Computed values

Within PBEsol, harmonic, IrSbS (space group No. 29) (element: Sb) is found to have a single-axis r.m.s. vibration amplitude of antimony at 298 K calculated with the PBEsol functional of 0.058 angstrom.